Simulation summary

1. NbRu6Al5 (Immm): DFT (r2SCAN) unit-cell volume (24 atoms) 328.8 Å³
2. Sc4TaC4 (R-3m): DFT (r2SCAN) unit cell volume (hexagonal axes, 27 atoms) 383.9 Å³
3. wurtsalt ZnZrN₂ (#156): DFT (r2SCAN) volume of the conventional unit cell 49.12 Å³, number of formula units Z 1, volume per atom 12.28 Å³
4. Y₆ScInN₈ (#166): DFT (r2SCAN) volume of the unit cell (hexagonal axes) 672.0 Å³, number of formula units Z 3
5. Pd7Ag (Fm-3m): LDA+SOC cell volume (Z = 4) 459.5 Å³
6. CaNiO2 (R-3m): r2SCAN+U unit cell volume (hexagonal axes) 133.6 Å³, number of formula units Z 3, volume per atom 11.13 Å³
7. Mg₂Co (#180): DFT-PBEsol cell volume V 299.4 Å³, number of atoms in the cell 18
8. ZrNi3Be2 (P6/mmm): DFT (r2SCAN) volume of the unit cell 68.34 Å³, number of formula units Z 1
9. Ru2Al3 (I4/mmm): r2SCAN+D3(BJ) volume of the conventional unit cell (Z = 2) 133.3 Å³
10. beta-diniobium nitride (#162): hybrid DFT (HSE06) unit cell volume (Z = 3) 119.0 Å³, volume per atom 13.23 Å³
11. ordered In₀.₅Ga₀.₅Se (#160): PBE+D3 unit-cell volume (hexagonal axes, 12 atoms) 330.5 Å³
12. OsOCl2 (Immm): r2SCAN+rVV10 conventional cell volume 145.4 Å³, number of atoms in the cell 8
13. LiAg (R-3m): DFT (r2SCAN) volume of the unit cell (hexagonal axes) 97.51 Å³, number of atoms in the cell 6
14. AuCu₃ (#166): EAM (force field) conventional cell volume (hexagonal axes, 12 atoms) 158.2 Å³
15. VMnRu₂ (#123): DFT (r2SCAN) unit-cell volume (4 atoms) 53.52 Å³
16. SrLa₃Ni₂O₈ (#38): r2SCAN+U unit cell volume (Z = 2) 370.2 Å³
17. PdSe (P42/mmc): DFT (LDA) conventional cell volume (Z = 2) 84.52 Å³, volume per atom 21.13 Å³
18. Zr₄GaC₂P (#187): DFT (r2SCAN) cell volume 131.4 Å³, number of atoms in the cell 8
19. Bi₂HgO₄ (#12): r2SCAN+rVV10 volume of the conventional unit cell 256.9 Å³, number of formula units Z 2, volume per atom 18.35 Å³
20. In₈P₇As (#146): DFT-PBEsol volume of the unit cell (hexagonal axes) 1114 Å³, number of formula units Z 3, volume per atom 23.21 Å³
21. Ag₃PO₄ (silver phosphate) (#121): MS2 unit cell volume 227.6 Å³, number of formula units Z 2
22. Ag₄ZnCdAl₂Te₈ (#5): DFT-PBEsol conventional cell volume 963.6 Å³, number of formula units Z 2, volume per atom 30.11 Å³
23. In4AlP3Sb2 (Imm2): PET-MAD-S 1.6 (machine-learned potential) cell volume 560.2 Å³, number of atoms in the cell 20
24. Pt₅Cu (#12): MEAM (force field) cell volume V (Z = 2) 175.5 Å³, volume per atom 14.63 Å³
25. MnInSn (#47): DFT-PBEsol unit cell volume (6 atoms) 123.5 Å³
26. Ta3Sn (Pm-3n): DFT-PBEsol unit cell volume 145.7 Å³, number of atoms in the cell 8
27. Al5As3O3 (Pmm2): SevenNet-0 (machine-learned potential) unit cell volume (Z = 1) 219.9 Å³, volume per atom 19.99 Å³
28. InF3 (R-3c): r2SCAN+rVV10 unit cell volume (hexagonal axes) 334.8 Å³, number of formula units Z 6
29. La4AsO4I (P4/mmm): r2SCAN+rVV10 unit cell volume (10 atoms) 219.1 Å³
30. RbCs₂P (#225): MACE-MPA-0 (machine-learned potential) unit cell volume (16 atoms) 638.6 Å³, volume per atom 39.91 Å³
31. CaPd₁₄Bi (#123): DFT (r2SCAN) unit cell volume (16 atoms) 255.0 Å³
32. SiGe₁₁ (#156): GFN1-xTB (tight binding) unit cell volume (12 atoms) 289.5 Å³